First-principles data

Compound, Symmetry, Method, Remark, Result
CdS, P63mc, r2SCAN and r2SCAN+rVV10, signs depend on the cell's orientation, ions' part of the Pockels coefficient (r33) -1.33 pm/V; ions' part of the Pockels coefficient (r13) 0.66 pm/V; ions' part of the Pockels coefficient (r51) 0.64 pm/V
LaYCu2O2Te2, P4mm, DFT (r2SCAN), signs depend on the cell's orientation, ions' part of the Pockels coefficient (r13) 1.14 pm/V; ions' part of the Pockels coefficient (r33) -0.33 pm/V; ions' part of the Pockels coefficient (r51) -0.71 pm/V
magnesium mercury zinc selenide Mg2HgZn2Se5, I-4m2, r2SCAN and r2SCAN+rVV10, signs depend on the cell's orientation, ions' part of the Pockels coefficient (r51) 3.33 pm/V; ions' part of the Pockels coefficient (r13) 0.57 pm/V
BaAl2GeS6, P1, DFT (r2SCAN), signs depend on the cell's orientation, ions' part of the Pockels coefficient (r33) 1.67 pm/V; ions' part of the Pockels coefficient (r22) 0.92 pm/V; ions' part of the Pockels coefficient (r11) 0.35 pm/V; ions' part of the Pockels coefficient (r43) -0.59 pm/V; ions' part of the Pockels coefficient (r21) -0.91 pm/V; ions' part of the Pockels coefficient (r62) -0.68 pm/V
CoSi3P3, P21, DFT (r2SCAN), signs depend on the cell's orientation, ions' part of the Pockels coefficient (r22) -0.27 pm/V; ions' part of the Pockels coefficient (r41) -0.06 pm/V; ions' part of the Pockels coefficient (r63) -0.03 pm/V; ions' part of the Pockels coefficient (r52) -0.01 pm/V; ions' part of the Pockels coefficient (r12) 0.11 pm/V; ions' part of the Pockels coefficient (r43) 0.04 pm/V
Ag3NbTe2S2, Cmm2, r2SCAN and r2SCAN+rVV10, signs depend on the cell's orientation, ions' part of the Pockels coefficient (r51) 0.03 pm/V; ions' part of the Pockels coefficient (r33) -0.58 pm/V; ions' part of the Pockels coefficient (r13) 1.08 pm/V; ions' part of the Pockels coefficient (r42) -0.26 pm/V; ions' part of the Pockels coefficient (r23) -0.04 pm/V
Cu2MgSiSe2S2, Fmm2, DFT (r2SCAN), signs depend on the cell's orientation, ions' part of the Pockels coefficient (r51) 0.61 pm/V; ions' part of the Pockels coefficient (r42) -0.24 pm/V; ions' part of the Pockels coefficient (r33) 0.20 pm/V; ions' part of the Pockels coefficient (r23) 0.13 pm/V; ions' part of the Pockels coefficient (r13) 0.07 pm/V